Simulation summary

1. AuBr₃ (P1̄): DFT (LDA) calculated smallest direct gap 0.422 eV
2. Mg₂ScCl₆ (P1̄): r²SCAN+rVV10 site moments (Sc) 0.59 μB
3. Ba2Te2SeS (P1), +1.2% biaxial strain in the (001) plane: GW (G₀W₀@r²SCAN) calculated band gap 1.9 eV
4. KLiGa₂H₈ (R3̄): DFT (r2SCAN) mean electron mass 0.68 m_e